DFT results

* CuFe2(P2O7)2 (P2_1/c, #14): r2SCAN+U T_CW -26 K
* Ba6Ag2Zn (Fmmm, #69): r2SCAN+rVV10 L* 75, a* 3, yellowness (b*) 9, C* 10
* RhV3S8 (C2): r2SCAN+rVV10 closest V–S contact distance 2.19 Å, closest Rh–S contact distance 2.38 Å
* thortveitite-type indium disilicate, Pb_In, 1 in 6: PET-OMat-S (machine-learned potential) substitution energy E_sub 2.0 eV
* Hf3Ni7 (P-1, #2): r²SCAN (remark: metallic, and in good metals electrons carry most of the heat) Pugh ratio (K/G) 3.38, longitudinal sound velocity 4.73 km/s, transverse sound velocity 2.18 km/s, Debye-averaged speed of sound 2.45 km/s, Debye temperature 308 K, minimal lattice thermal conductivity (k_min) 0.90 W/mK
* In3GaPAs3 (P3m1, #156): MACE-MPA-0+D3(BJ) (machine-learned potential) atomic volume 27 Å^3/atom
* Nb6O(110) (C2/m, #12), terminated by a half-occupied layer of O, with Nb beneath: r²SCAN surface energy per unit area 2.4 J/m2
* In0.125Ga0.875As0.125Sb0.875–In0.375Al0.625Sb heterointerface, coherently strained to (001)-oriented GaSb: HSE06 + SOC ΔE_c (In0.375Al0.625Sb relative to In0.125Ga0.875As0.125Sb0.875) 0.650 eV, ΔE_v (In0.125Ga0.875As0.125Sb0.875 relative to In0.375Al0.625Sb) 0.126 eV, calculated energy gap of In0.125Ga0.875As0.125Sb0.875 0.404 eV, calculated energy gap of In0.375Al0.625Sb 1.18 eV
* C15 HoPt2(100), terminated by a half-occupied layer of Ho, with 2 Pt beneath: r²SCAN WF 3.7 eV
* BaMoF6 (P-1), (1-10) surface, ending in F over F and F, from the bulk band edges: HSE06 surface ionization potential 7.1 eV
* Ag4CuI5 (I-4, #82): r2SCAN+rVV10 atomic volume 33 Å^3/atom
* Sr3IrO6 (P2_1/c, #14): r²SCAN atomic volume 15 Å^3/atom